Computed values

- Al2GeTe (I-42d): PBEsol direction-averaged hole mass mh (harmonic mean) 0.196 m_e, VRH shear modulus G 28.66 GPa, VRH Young's modulus 73.02 GPa, elastic tensor component C11 78.96 GPa, elastic tensor component C12 41.26 GPa, elastic tensor component C13 40.30 GPa
- Bi4SSeTe4 (R3m): r2SCAN+rVV10 direction-averaged hole mass mh (harmonic mean) 0.242 m_e
- Al5AgSeS7 (R3m): vdW-DF-cx direction-averaged hole mass mh (harmonic mean) 0.952 m_e
- Be3Se2S (C2/m): LDA direction-averaged hole mass mh (harmonic mean) 0.565 m_e, energy of mixing ΔE_mix (reference states: BeSe and BeS, both in space group P-3m1) 1.922 meV per atom
- Mg2SnSiN4 (Pm), (2,2) superlattice: AK13 (remark: doubtful) direction-averaged hole mass mh (harmonic mean) 1.317 m_e
- Cs4KNaAt6 (C2/m): r2SCAN-L (remark: doubtful) direction-averaged hole mass mh (harmonic mean) 1.438 m_e
- Ca6SSe5 (C2/m): PBEsol direction-averaged hole mass mh (harmonic mean) 0.392 m_e, VRH shear modulus G 35.82 GPa, VRH Young's modulus 87.82 GPa, maximum phonon frequency at Γ (simulation cell) 258.6 cm-1, Poisson's ratio (Hill) 0.226, isotropic aggregate VP 5.208 km/s
- LiNbRhIn (F-43m): rSCAN direction-averaged hole mass mh (harmonic mean) 0.309 m_e
- ordered Ga0.5Al0.5Se (P-6m2): rev-vdW-DF2 direction-averaged hole mass mh (harmonic mean) 0.297 m_e, VRH shear modulus G 18.40 GPa, VRH Young's modulus 45.81 GPa, elastic tensor component C11 90.44 GPa, elastic tensor component C12 24.40 GPa
- MgMn2Se2Te (Imm2): vdW-DF-C09 (remark: not the ground state) direction-averaged hole mass mh (harmonic mean) 0.325 m_e, maximum site-projected spin moment 4.562 Bohr magnetons
- Ag3HfF7 (Cm), uniaxial [100] strain of -1.2%: PBEsol (remark: doubtful) direction-averaged hole mass mh (harmonic mean) 5.680 m_e
- NaCdI3 (R-3): HSE06 (remark: doubtful) direction-averaged hole mass mh (harmonic mean) 0.929 m_e
- K2MgBr2Cl2 (I4/mmm): r2SCAN+SOC (remark: doubtful) direction-averaged hole mass mh (harmonic mean) 1.493 m_e
- CsTiO6I (P312): PBEsol (remark: doubtful) direction-averaged hole mass mh (harmonic mean) 1.821 m_e
- carbon bisulfide (R-3m): rVV10 direction-averaged hole mass mh (harmonic mean) 0.906 m_e, elastic tensor component C11 13.24 GPa, elastic tensor component C12 8.84 GPa, elastic tensor component C13 1.00 GPa, elastic tensor component C33 35.38 GPa
- CaSrPBr (R3m): PBEsol direction-averaged hole mass mh (harmonic mean) 0.667 m_e
- SrCaS2O8 (R-3): PBEsol+D3(BJ) direction-averaged hole mass mh (harmonic mean) 2.666 m_e
- NbOsBi (F-43m): mTASK direction-averaged hole mass mh (harmonic mean) 0.486 m_e
- Ca5MgTe5S (Cm), +1.5% biaxial strain in the (100) plane: AM05 direction-averaged hole mass mh (harmonic mean) 0.365 m_e
- Cs2AuBi (Cmcm), +3% biaxial strain in the (100) plane, other dimensions held: r2SCAN (remark: doubtful) direction-averaged hole mass mh (harmonic mean) 1.339 m_e
- anti-La2O3-type trimagnesium dinitride, (11-20) in-plane biaxial strain of +3%: r2SCAN direction-averaged hole mass mh (harmonic mean) 0.453 m_e, strain energy 13.11 meV per atom, mean biaxial stress (tension positive) 5.922 GPa
- BAl4As4Sb (I-4m2): r2SCAN direction-averaged hole mass mh (harmonic mean) 0.372 m_e, VRH shear modulus G 45.95 GPa, VRH Young's modulus 115.0 GPa, elastic tensor component C11 142.3 GPa, elastic tensor component C12 28.29 GPa
- LiZrPtGa (F-43m): r2SCAN (remark: doubtful) direction-averaged hole mass mh (harmonic mean) 0.717 m_e
- ordered GaI0.5Br0.5 (C2/m): r2SCAN-L direction-averaged hole mass mh (harmonic mean) 0.170 m_e
- CaTlSeCl (R3m): rVV10 direction-averaged hole mass mh (harmonic mean) 0.637 m_e
- C5H6N2O5 (P-1), at 1 GPa: rVV10 direction-averaged hole mass mh (harmonic mean) 2.070 m_e
- CdZn3S2Se2 (R3m): AM05+U direction-averaged hole mass mh (harmonic mean) 0.387 m_e
- C8H6O2 (P21/c): r2SCAN+D4 (remark: doubtful) direction-averaged hole mass mh (harmonic mean) 4.556 m_e
- CoNiVSi3 (I212121): HSE06 (remark: doubtful) direction-averaged hole mass mh (harmonic mean) 0.411 m_e
- Ti2GeSiO8 (I-4): r2SCAN (remark: doubtful) direction-averaged hole mass mh (harmonic mean) 1.669 m_e
- C4H12Br6O4Ta2 (P-1), (001) in-plane biaxial strain of -3%: r2SCAN+D3(BJ) (remark: doubtful) direction-averaged hole mass mh (harmonic mean) 3.477 m_e
- Ca2HFCl2 (P-4m2): PBEsol direction-averaged hole mass mh (harmonic mean) 1.317 m_e, VRH shear modulus G 29.15 GPa, VRH Young's modulus 73.90 GPa, elastic tensor component C11 102.5 GPa, elastic tensor component C12 29.94 GPa